Simulation summary

Q: What does DFT (r2SCAN) give for Mg₅AgIn₆ (Immm)?
A: The shear modulus is 16.5 GPa, the Young's modulus is 44.6 GPa, the Poisson ratio is 0.35, the density is 5.72 g/cm³, the hydrostatic bulk modulus is 50.7 GPa and the universal anisotropy index is 1.2.

Q: What does r2SCAN + SOC give for VMn5Al4 (P4/mmm)?
A: The orbital moments (spins along c, V) is -0.021 μB and the orbital moments (spins along a, V) is -0.020 μB.

Q: What does r2SCAN+rVV10 give for AsN (Cm)?
A: The gap slope with pressure is -53.6 meV/GPa, the calculated gap slope with log volume is 0.47 eV, the calculated least direct gap slope with log volume is 0.14 eV and the hydrostatic bulk modulus is 8.8 GPa.

Q: What does r2SCAN+U give for SrMoO₃ (P2₁/m)?
A: The elastic constant (C11) is 277 GPa, the elastic constant (C12) is 102 GPa, the elastic constant (C13) is 147 GPa, the elastic constant (C22) is 293 GPa, the elastic constant (C23) is 130 GPa and the elastic constant (C33) is 266 GPa.

Q: What does DFT (r2SCAN) give for CaMgGeO₄ olivine?
A: The mean Bader basin volume (Ca) is 12.0 Å³, the mean Bader basin volume (Mg) is 4.8 Å³, the mean Bader basin volume (Ge) is 8.2 Å³ and the mean Bader basin volume (O) is 16.1 Å³.

Q: What does DFT (r2SCAN) give for Mg₃Zn₃SSe₂Te₃ (Pm) (remark: doubtful)?
A: The hole mass (harmonic mean over directions) is 0.429 m_e.

Task: estimate the DFT (r2SCAN) result for La₃Mg₂Ga₉ (Immm).
Answer: reflectance (450 nm) 60 %, reflectance (550 nm) 61 %, reflectance (633 nm) 60 % and reflectance (650 nm) 60 %

Q: What does HSE06 + SOC give for LaMg3As3 (P63/mmc)?
A: The undoped Seebeck coefficient (600 K) is -440 μV/K and the undoped Seebeck coefficient (900 K) is -368 μV/K.

Q: What does DFT (r2SCAN) give for chalcopyrite BeSnN₂ (remark: signs depend on the cell's orientation)?
A: The electrons' part of the Pockels coefficient (r41) is -0.15 pm/V and the electrons' part of the Pockels coefficient (r63) is -0.15 pm/V.

Q: What does DFT (r2SCAN) give for V₂WCr₃ (Cmmm)?
A: The density is 9.28 g/cm³, the energy above competing phases is 116 meV/atom, the cohesive energy is 4.54 eV/atom and the states at Fermi level is 0.67 per eV per atom.

Q: What does r2SCAN+U give for CsCdMoF6 (Imma)?
A: The electrons per atom (filled shells, Cs 5p) is 6.0, the band centre from the valence band top (filled shells, Cs 5p) is -7.39 eV, the electrons per atom (filled shells, Cd 4d) is 9.9, the band centre from the valence band top (filled shells, Cd 4d) is -6.67 eV, the electrons per atom (filled shells, Mo 4d) is 3.8 and the band centre from the valence band top (filled shells, Mo 4d) is -2.47 eV.

Q: What does hybrid DFT (HSE06) give for GaOF (P4₁2₁2)?
A: The energy of formation is -2.32 eV/atom.

Task: estimate the DFT (r2SCAN) result for ScHfPd₄ (C2/m).
Answer: colour CIELAB (L*) 68, colour CIELAB (a*) 2, colour CIELAB (b*) 3 and colour CIELAB (C*) 3

Q: What does SG4 give for ordered PtS₀.₅Se₀.₅ (P4̄m2) (-2% uniaxial strain parallel to [110])?
A: The lowest optical phonon at the zone centre (negative if imaginary) is 95.72 cm⁻¹.

Q: What does r2SCAN+rVV10 give for Ta(111)/GaGeTe(0001)?
A: The shortest distance across is 2.75 Å and the interface dipole is -0.65 eV.

Task: estimate the r2SCAN+rVV10 result for Rb₄BiF (Cmcm).
Answer: mean Bader basin volume (Rb) 32.4 Å³, mean Bader basin volume (Bi) 80.7 Å³ and mean Bader basin volume (F) 17.8 Å³